Simulation summary

Calculations on tetragonal Cl2 Cs2 F4 Rh1 (I4/mmm) with DFT (r2SCAN) yield a cell volume (18 atoms) of 417.5 Å³ and a volume per atom of 23.19 Å³. With DFT (r2SCAN), we obtain for rhombohedral Cd1 In1 Sb1 Te1 (R3m) a cell volume V (hexagonal axes) of 423.6 Å³, a number of atoms in the cell of 12 and a volume per atom of 35.30 Å³. Calculations on monoclinic O1 Sb2 Se2 (C2/m) with HSE06+D3(BJ) yield a unit cell volume (Z = 4) of 442.3 Å³. With DFT (r2SCAN), we obtain for orthorhombic B2 Ca1 Rh2 (Fddd) a unit cell volume of 574.4 Å³, a number of formula units Z of 8 and a volume per atom of 14.36 Å³. With DFT (r2SCAN), we obtain for cubic Fe6 Ga1 Ge1 (Fm-3m) a unit cell volume of 388.5 Å³ and a number of atoms in the cell of 32. With hybrid DFT (HSE06), we obtain for tetragonal Pb4 S1 Se2 Te1 (P4/mmm) a unit cell volume (8 atoms) of 240.6 Å³. Calculations on cubic Ag1 Cu4 Zr1 (F-43m) with PET-OMat-S (machine-learned potential) yield a unit cell volume of 339.9 Å³ and a number of atoms in the cell of 24. With PET-OMAD-S (machine-learned potential), we obtain for monoclinic B1 Ba1 Bi1 S4 (C2/m) a unit cell volume (28 atoms) of 664.0 Å³ and a volume per atom of 23.71 Å³. With DFT (r2SCAN), we obtain for monoclinic Ga2 Pt4 U3 (C2/m) a unit cell volume of 349.9 Å³ and a number of atoms in the cell of 18. With DFT (r2SCAN), we obtain for cubic Ir1 Ti6 Zn1 (Pm-3) a cell volume of 127.2 Å³ and a number of atoms in the cell of 8. With DFT-PBEsol, we obtain for zinc-blende GaSb (F-43m) a volume of the conventional unit cell of 228.3 Å³ and a number of atoms in the cell of 8. Calculations on TiP-type HfAs (P63/mmc) with DFT (r2SCAN) yield a unit-cell volume (8 atoms) of 157.4 Å³. Calculations on LiMgH3 (Pna21) with DFT (r2SCAN) yield a unit cell volume (Z = 4) of 183.2 Å³. Calculations on tetragonal Ba1 La2 Ni1 O5 (I4/mcm) with DFT-PBE yield a cell volume V (36 atoms) of 557.3 Å³. With BEEF-vdW, we obtain for tetragonal Pt1 Ta1 (P4/mmm) a unit cell volume of 33.13 Å³ and a number of formula units Z of 1. With r2SCAN+rVV10, we obtain for alpha-mercury sulfide a unit-cell volume of 142.9 Å³ and a number of formula units Z of 3. Calculations on LiNO3 (P4332) with DFT (r2SCAN) yield a volume of the unit cell (20 atoms) of 335.4 Å³. Calculations on orthorhombic Au1 Ca2 P2 Pd1 (Amm2) with hybrid DFT (HSE06) yield a unit cell volume (Z = 2) of 245.5 Å³. With r2SCAN+rVV10, we obtain for triclinic Cl6 N1 Y3 (P-1) a cell volume V (Z = 2) of 483.6 Å³. Calculations on monoclinic Mg4 Se3 Te1 (Cm) with PET-MAD-S 1.6 (machine-learned potential) yield a unit cell volume (16 atoms) of 449.7 Å³ and a volume per atom of 28.11 Å³. With HISS, we obtain for CoNi2Ga (P4/mmm) (remark: doubtful: the cell isn't fully relaxed) a volume of the unit cell of 46.89 Å³, a number of formula units Z of 1 and a volume per atom of 11.72 Å³. Calculations on trigonal In1 Lu1 O8 W2 (P-3m1) with DFT (r2SCAN) yield a conventional cell volume (Z = 1) of 226.9 Å³ and a volume per atom of 18.91 Å³. Calculations on Zr6Zn2P (P-62m) with AM05 yield a unit cell volume of 173.0 Å³ and a number of atoms in the cell of 9. Calculations on ZrAu2Al (Immm) with PET-OMAD-S (machine-learned potential) yield a unit cell volume of 141.5 Å³, a number of atoms in the cell of 8 and a volume per atom of 17.68 Å³.